WMoSe4 in P-6m2 by PBE+D3(BJ) → unit cell volume 118.8 Å³, number of formula units Z 1
HfO$_{6}$Sr$_{2}$Zr in I4/m by PBEsol → unit cell volume 271.8 Å³, number of formula units Z 2
K3Tl3SnO8 in R-3m by r2SCAN → unit cell volume (hexagonal axes, Z = 3) 735.8 Å³
Ni$_{10}$O$_{16}$Si$_{3}$ in R$\bar{3}$m by r2SCAN → unit cell volume (hexagonal axes) 810.0 Å³, number of atoms in the cell 87, volume per atom 9.310 Å³
AlBN$_{2}$ in P3m1 by PBE+rVV10L → unit cell volume 33.26 Å³, number of atoms in the cell 4
Y2In in P63/mmc by r2SCAN+rVV10 → unit cell volume 168.7 Å³, number of atoms in the cell 6
H$_{4}$NiSr$_{2}$ in C2/c by r2SCAN → unit cell volume 846.7 Å³, number of formula units Z 8
ordered Si$_{0.125}$Ge$_{0.875}$ in P3m1 by PET-OMAD-S (machine-learned potential) → unit cell volume (8 atoms) 178.9 Å³
CaIn$_{4}$Pd in Cmcm by r2SCAN → unit cell volume (24 atoms) 566.9 Å³
Co$_{4}$LaNaP$_{4}$ in P4/mmm by r2SCAN → unit cell volume (Z = 1) 146.5 Å³
filled skutterudite CeFe4P12 in Im-3 by PBE → unit cell volume 472.3 Å³, number of atoms in the cell 34
KPdPu$_{2}$Se$_{4}$ in Cmcm by r2SCAN+rVV10 → unit cell volume (Z = 4) 844.2 Å³